1. orthorhombic AgInSn (Ima2): PET-OMat-S (machine-learned potential) volume of the conventional unit cell (12 atoms) 285.1 Å³, volume per atom 23.76 Å³
2. Ba2Cu2BiS5 (C2/m): DFT-PBEsol volume of the conventional unit cell 452.2 Å³, number of atoms in the cell 20
3. rhombohedral thallium(I) telluride (R3̄m): HSE06+D3 volume of the unit cell (hexagonal axes, Z = 3) 313.6 Å³
4. rhombohedral TlInF₆ (R3̄): DFT-PBE unit cell volume (hexagonal axes, Z = 3) 404.0 Å³
5. tetragonal NaAgGa₂O₄ (I4̄): DFT-HSE06 volume of the unit cell (16 atoms) 214.7 Å³
6. V4Mn5Fe (P4/mmm): DFT-r2SCAN unit cell volume 130.9 Å³, number of atoms in the cell 10
7. trigonal Pd₂Zn₃ (P3̄m1): optB88-vdW volume of the unit cell (5 atoms) 83.33 Å³
8. rhombohedral PbSnSe₂ (R3m): DFT (LDA) volume of the conventional unit cell (hexagonal axes, Z = 3) 326.2 Å³